Calculated properties

Within PBEsol, Sr2Bi2S7 (Imma) is found to have an electronic density of states near the Fermi level (within about 0.4 eV) of 0.241 states/eV per atom.